Q: What does r²SCAN give for ordered Mg1.5Zn3.5Al (R-3m)?
A: The product of resistivity and electron mean free path along the least favourable axis is 15.1 ×10⁻¹⁶ Ω m².

Q: What does HSE give for KGaCr2O8 (P-3)?
A: The computed lowest direct bandgap is 4.04 eV and the bandgap calculated with spin–orbit coupling (SOC) is 3.88 eV.